First-principles data

crystal, symmetry, theory, average nearest-neighbor distance at the 4-coordinate Mg site [Å]
monoclinic SnMgAg2STe3, "Cc, monoclinic", DFT-r2SCAN, 2.728